Compound & Space group & System & Functional & S (p-type, 10²¹ cm⁻³, 600 K, constant τ) [μV/K] & Hole conductivity effective mass at p = 10²¹ cm⁻³ and 600 K [m_0] & Fermi surface complexity factor at a hole concentration of 10²¹ cm⁻³ and 600 K & (S²σ)_max for hole doping (CRTA, τ = 10 fs, T = 600 K) [μW/(cm K²)] & Best-axis power factor S²σ at optimal hole doping at 600 K for a relaxation time of 10 fs [μW/(cm K²)] & p-type PF_best/PF_worst at 600 K and the optimal doping for the best axis \\
\hline
monoclinic KCuH$_{2}$ & C2/c & temperature: 600, bands: hse06, doping: 21 & Boltzmann transport at a constant relaxation time (r2SCAN's bands fitted to HSE06's, with spin-orbit coupling) & 147 & 1.41 & 3.1 & 43.9 & 104.8 & 10.4 \\